| Formula | Space group | Theory | Remark | Result |
|---|---|---|---|---|
| Al$_{2}$GaO$_{6}$Sc | Pm | MACE-MPA-0 (machine-learned potential) | - | unit cell volume (20 atoms) 216.5 Å³; volume per atom 10.83 Å³ |
| strontium titanate (SrTiO$_{3}$) | R$\bar{3}$c | MS-B86bl | - | unit cell volume (hexagonal axes, 30 atoms) 368.1 Å³ |
| AgCsO$_{3}$Sn$_{2}$ | C2 | r²SCAN | - | conventional cell volume 648.9 Å³; number of atoms in the cell 28 |
| Pt$_{3}$SSe$_{4}$Te | P3m1 | HSE06+D3(BJ) | doubtful: it relaxed to a cell whose proportions differ from the given one's by over 8% | unit-cell volume 173.1 Å³; number of formula units Z 1 |